- Ni4RhIn (P3m1): r²SCAN theoretical density 9.73 g/cm3, E$_{compound}$ − E$_{competing}$ phases 205 meV per atom, cohesive energy 4.38 eV per atom, total DOS at the Fermi energy 0.79 per eV per atom